Rb3Na2NpO6 (No. 12) by HSE06 -> theoretical least direct gap 3.32 eV, theoretical band gap with spin-orbit coupling 2.88 eV, theoretical least direct gap with spin-orbit coupling 2.91 eV